First-principles data

Within hybrid DFT (HSE06), MgPH in Pnma, no. 62 is found to have a unit cell volume of 217.1 Å³ and a number of formula units Z of 4.

Pt2Au3 in R-3m, no. 166 was studied in PET-OMAD-S (machine-learned potential), where its unit cell volume (hexagonal axes) equals 241.4 Å³, its number of atoms in the cell equals 15 and its volume per atom equals 16.10 Å³.

hexagonal zinc sulfide was studied in revPBE+D3, where its unit cell volume equals 78.66 Å³ and its number of atoms in the cell equals 4.

La12ZnSn3 in P4/mmm, no. 123 was studied in DFT (r2SCAN), where its unit cell volume (Z = 1) equals 508.3 Å³.

KNa5P2 in Immm, no. 71 was studied in r2SCAN+rVV10, where its unit cell volume (16 atoms) equals 457.4 Å³ and its volume per atom equals 28.59 Å³.

NbS2F in Amm2, no. 38 was studied in SevenNet-0 (machine-learned potential), where its unit cell volume (16 atoms) equals 403.0 Å³.

AgGaS2 in P-4m2 was studied in PET-OMAD-S (machine-learned potential), where its unit cell volume (4 atoms) equals 83.71 Å³.

Within SevenNet-0 (machine-learned potential), KAlO3 in P4mm is found to have a unit cell volume (5 atoms) of 73.34 Å³.

Zr in Fm-3m was studied in DFT (r2SCAN), where its unit cell volume (4 atoms) equals 93.32 Å³ and its volume per atom equals 23.33 Å³.

ScGaN2 in P3m1, no. 156 was studied in revTPSS, where its unit cell volume (4 atoms) equals 52.35 Å³.

Ce2BiON in I-4m2, no. 119 was studied in DFT (r2SCAN), where its unit cell volume (Z = 2) equals 213.2 Å³.

Within DFT-PBEsol, Hf5ReOs4 in R-3m is found to have a unit cell volume (hexagonal axes) of 503.7 Å³, a number of atoms in the cell of 30 and a volume per atom of 16.79 Å³.

Within DFT (r2SCAN), Zr2AgAl in P4/mmm, no. 123 is found to have a unit cell volume of 77.46 Å³ and a number of atoms in the cell of 4.

Within DFT-PBEsol, strontium digallide in P6/mmm, no. 191 is found to have a unit cell volume of 74.96 Å³, a number of formula units Z of 1 and a volume per atom of 24.99 Å³.

Within PET-OMAD-S (machine-learned potential), Y2Al3InN6 in P1, no. 1 is found to have a unit cell volume of 160.2 Å³ and a number of formula units Z of 1.

AlGaSe3 in C2/m, no. 12 was studied in DFT-PBE, where its unit cell volume (20 atoms) equals 475.5 Å³ and its volume per atom equals 23.78 Å³.

RbTcF6 in R-3m, no. 166 was studied in DFT (r2SCAN), where its unit cell volume (hexagonal axes, 24 atoms) equals 392.6 Å³ and its volume per atom equals 16.36 Å³.

ScSb5Se6Te3 in Cm, no. 8 was studied in PET-OMAD-S+D3(BJ) (machine-learned potential), where its unit cell volume equals 778.2 Å³, its number of formula units Z equals 2 and its volume per atom equals 25.94 Å³.

OsCu5 in Cmmm, no. 65 was studied in r2SCAN+rVV10, where its unit cell volume equals 142.0 Å³, its number of formula units Z equals 2 and its volume per atom equals 11.83 Å³.

Sr2Au2BiSb in P-4m2 was studied in hybrid DFT (HSE06), where its unit cell volume equals 176.5 Å³ and its number of formula units Z equals 1.

Au3Ag4In2 in C2/m was studied in DFT-PBEsol, where its unit cell volume (18 atoms) equals 318.2 Å³.

Lu6PS4 in Cmcm, no. 63 was studied in r2SCAN+rVV10, where its unit cell volume (Z = 4) equals 878.3 Å³.

Ag2HgPbS2Te2 in Fmm2, no. 42 was studied in PET-OMAD-S (machine-learned potential), where its unit cell volume equals 925.0 Å³ and its number of formula units Z equals 4.

strontium disulfide in I4/mcm, no. 140 was studied in rMS-RPBEl, where its unit cell volume equals 301.6 Å³ and its number of formula units Z equals 4.